Calculated properties

According to r2SCAN, CaMgIn2 (space group Fm-3m) (remark: without LO-TO splitting) has a highest zone-center phonon of 183 cm⁻¹.

At the r2SCAN+U level, YVF6 (space group Fm-3m) (remark: has imaginary modes; without LO-TO splitting) shows a highest zone-center phonon of 638 cm⁻¹.